First-principles data

Formula & Space group & Theory & Result \\
\hline
Mg2InAl & Pmmm & r2SCAN & σ_abs/V for a small spherical nanoparticle in water at λ = 400–700 nm 5.2 μm²/μm³; σ_abs/V for a small spherical nanoparticle in water at λ = 700–1350 nm 2.8 μm²/μm³ \\
orthorhombic La₂O₂(O₂) & Amm2 & r2SCAN & highest polar LO phonon frequency 843 cm^-1 \\